{"formula": "AlIrO4", "sg": "Cmmm", "xc": "TM", "remark": "doubtful: it includes the strain energy of another functional's geometry", "energy relative to the I41md order [meV/atom]": 54.19}